compound, theory, remark, result
"Fm-3m Ar(110) on C2221 Y3TaO7(100), fit 3", r2SCAN+rVV10, -, work of separation 0.185 J/m²; shortest distance across 3.12 Å; interface dipole -0.373 eV
Cmcm HfGe2(010) on P63/mmc Nb4AlC3(0001), r2SCAN+rVV10, -, work of separation 4.09 J/m²; shortest distance across 2.72 Å; contact potential 0.63 eV
Ta2B(101) deposited on K2SO4(001), r2SCAN+rVV10, this method failed a lab check: work of separation, work of separation 0.74 J/m²
P63/mmc Ru(0001) on Cmcm InPO4(010), r2SCAN+rVV10, this method failed a lab check: work of separation, work of separation 1.50 J/m²